DFT results

Formula  Symmetry  Functional  Formation energy relative to the convex hull [meV/atom]  E_coh per atom [eV/atom]  DOS at the Fermi level [per eV per atom]  Band value of the electronic specific heat coefficient [mJ/(mol K²)]  ρ_calc [g/cm3]
MgScLa2  Imm2, #44  r²SCAN  65  3.40  1.13  10.60  4.67